DFT results

With r2SCAN+rVV10, we obtain for Ba₄SiTe₂ (I4̄2d) a ρ_calc of 5.04 g/cc, an energy relative to competing phases of 14 meV per atom and a crystal binding energy relative to isolated atoms of 4.06 eV per atom. Calculations on AlMn₂N₃ (P3̄m1) with r2SCAN+rVV10 yield a ρ_calc of 5.55 g/cc, an energy relative to competing phases of 118 meV per atom, a crystal binding energy relative to isolated atoms of 5.06 eV per atom and a density of states at the Fermi level of 0.15 per eV per atom. Calculations on Chevrel-phase Mo₆S₈Th with DFT (r2SCAN) yield a ρ_calc of 6.42 g/cc, an energy relative to competing phases of -29 meV per atom and a crystal binding energy relative to isolated atoms of 5.33 eV per atom. With DFT (r2SCAN), we obtain for Cu₃S₈Zn (R3̄) a ρ_calc of 4.30 g/cc, an energy relative to competing phases of 57 meV per atom, a crystal binding energy relative to isolated atoms of 3.30 eV per atom and a density of states at the Fermi level of 0.46 per eV per atom.